First-principles data

Crystal & Space group & Method & Result \\
\hline
hexagonal tantalum zinc aluminum carbide Ta4ZnAlC2 & P-6m2 & DFT-r2SCAN & electrons per atom (filled shells, Ta 5d) 4.0; band centre from the Fermi level (filled shells, Ta 5d) -3.51 eV; electrons per atom (filled shells, Zn 3d) 9.9; band centre from the Fermi level (filled shells, Zn 3d) -7.00 eV; electrons per atom (filled shells, Al 3p) 2.3; band centre from the Fermi level (filled shells, Al 3p) -3.61 eV \\
trigonal Ti2O(0001)/cubic ScAl3(111) & - & r2SCAN+rVV10 & work of separation 3.85 J/m²; shortest distance across 2.80 Å; contact potential 0.43 eV \\